Calculated properties

According to GGA-PBE, Al (aluminum) has a cell volume V (4 atoms) of 65.85 Å³ and a volume per atom of 16.46 Å³.
According to HSE, CuAlSnSe$_4$ [I$\bar{4}$] has a cell volume V of 355.7 Å³ and a number of formula units Z of 2.
At the r²SCAN level, HgIr$_2$S$_5$ [C2/m] shows a cell volume V of 661.8 Å³, a number of atoms in the cell of 32 and a volume per atom of 20.68 Å³.
According to r²SCAN, YCr$_2$C$_2$ [Fddd] has a cell volume V (Z = 8) of 486.4 Å³.
According to GGA-PBE, V$_2$Cl [C222] has a cell volume V of 90.67 Å³ and a number of atoms in the cell of 6.
At the rigid-ion Morse (force field) level, BaCaTi2O6 [Amm2] (remark: doubtful) shows a cell volume V (20 atoms) of 242.3 Å³ and a volume per atom of 12.11 Å³.
At the mBEEF level, GeSiO$_4$ [I$\bar{4}$] shows a cell volume V of 185.3 Å³, a number of formula units Z of 2 and a volume per atom of 15.44 Å³.
At the r²SCAN level, Fe2Co2Ni3Pt [Fmmm] shows a cell volume V of 372.8 Å³ and a number of atoms in the cell of 32.